r²SCAN gives orthorhombic CuZn<sub>5</sub> (Amm2) a permittivity at 633 nm (ε1) of -3.0 and a permittivity at 633 nm (ε2) of 45.

GW (G0W0@r2SCAN) gives M'-LuTaO4 (P2/c) a theoretical band gap of 6.36 eV.

r²SCAN predicts that rhombohedral Sr<sub>3</sub>ZnPtO<sub>6</sub> (R-3c) has an isochoric specific heat at 298 K of 0.368 J/(g K).

r²SCAN predicts that Zr2MoPd (P4/mmm) has an interband ε2 (3 eV) of 17 and an interband ε2 (5 eV) of 10.

GGA-PBEsol predicts that hexagonal LaZnSi (P6<sub>3</sub>/mmc) has an elastic constant C33 of 122.3 GPa, an elastic constant C44 of 63.74 GPa, a Poisson's ratio (Hill average) of 0.206, a longitudinal speed of sound in a polycrystal of 5.296 km/s, a transverse speed of sound in a polycrystal of 3.221 km/s and an elastic Debye temperature of 379.8 K.

r2SCAN+rVV10 gives monoclinic C<sub>6</sub>H<sub>14</sub>CuO<sub>8</sub> (P2<sub>1</sub>/c) a net magnetic moment of 0.03 μB/atom.

r²SCAN predicts that Ca3V2O8 (C2/m) has a percent change of axes for 1 percent of volume (a) of 0.80, a percent change of axes for 1 percent of volume (b) of 0.26 and a percent change of axes for 1 percent of volume (c) of -0.22.

GGA-PBEsol gives tetragonal Cd<sub>2</sub>PbSiBi<sub>4</sub> (I-42m) a volume of 35.9 Å³/atom.

r²SCAN gives orthorhombic BaYAgS<sub>3</sub> (Cmcm) an elastic constant (C44) of 14.4 GPa, an elastic constant (C55) of 30.0 GPa and an elastic constant (C66) of 37.9 GPa.

N12 predicts that tetragonal MgAlGaSnAs<sub>4</sub> (I-4) (at 2 GPa) has a lowest optical phonon at the zone centre (negative if imaginary) of 70.90 cm⁻¹.

r²SCAN gives monoclinic IrPd<sub>3</sub>B<sub>2</sub> (Pm) a colour CIELAB (L*) of 75, a colour CIELAB (a*) of 0.00, a colour CIELAB (b*) of 5 and a colour CIELAB (C*) of 5.

r²SCAN gives orthorhombic LiSc<sub>5</sub>Cd<sub>6</sub> (Immm) a net magnetic moment of 0.00 μB/atom.

DFT-LDA predicts that tetragonal ZrSi<sub>5</sub>C<sub>6</sub> (P-4m2) has a hole mass (harmonic mean over directions) of 0.658 m_e.

r²SCAN predicts that tetragonal FeCo<sub>2</sub>Ni<sub>9</sub> (P4/mmm) has a field gradient Vzz (Fe) of -0.56 ×10²¹ V/m², a field gradient's asymmetry (Fe) of 0.00, a field gradient Vzz (Co) of -5.62 ×10²¹ V/m², a field gradient's asymmetry (Co) of 0.00, a quadrupole coupling size (Co) of 57.1 MHz and a highest NQR line (Co) of 12.2 MHz.

r2SCAN+rVV10 with HSE06 band edges gives Li substituting for Mg in chalcopyrite MgGeSb<sub>2</sub> a transition level above valence band (0/-1) of 0.02 eV and a transition level below conduction band (0/-1) of 0.98 eV.

r2SCAN and r2SCAN+rVV10 predicts that tetragonal ZnInGaTe<sub>4</sub> (I-4) has a highest polar longitudinal frequency of 222 cm-1.